{"formula": "diamond (C)", "case": "ε_biax = +1.6% in the (001) plane, all other strains zero", "xc": "DFT (r2SCAN)", "average electron effective mass [mₑ]": 0.38, "experiment": "unstrained C (diamond, Fd-3m): electron mass 0.386 m_e (single crystal, conductivity, time-resolved cyclotron resonance)"}
{"formula": "BN", "sg": "Fmm2, #42", "xc": "r2SCAN+rVV10", "E_form [eV atom⁻¹]": -1.4, "experiment": "BN (hexagonal, P63/mmc): formation enthalpy -254.4 kJ/mol (298 K)"}
{"formula": "AlB2-type ScB2", "sg": "P6/mmm", "xc": "PET-OMAD-S (machine-learned potential)", "remark": "without LO-TO splitting", "ω_max(Γ) [cm⁻¹]": 767}
{"formula": "Nb3TiC4", "sg": "Pm-3m, #221", "xc": "DFT (r2SCAN)", "remark": "doubtful: it includes the strain energy of another functional's geometry", "E_form [eV atom⁻¹]": -0.8}